Simulation summary

1. BaPbMo2O8 (I-4): PBEsol extraordinary minus ordinary refractive index -0.047
2. rock-salt PbTe (Fm-3m): PBEsol extraordinary minus ordinary refractive index 0.000
3. α-cesium chloride, P = 6 GPa: LDA extraordinary minus ordinary refractive index 0.000